DFT results

- Au2Se3O10 (space group Cmc21), Au_i: r2SCAN+rVV10 with HSE06 band edges (remark: further charges may be stable) (2+/+) charge transition level above the VBM 0.61 eV, (2+/+) charge transition level below the CBM 2.06 eV
- epsilon-V4Ag2O11, Ag_i: r2SCAN with HSE06 band edges (+/0) charge transition level above the VBM 1.87 eV, (+/0) charge transition level below the CBM 0.03 eV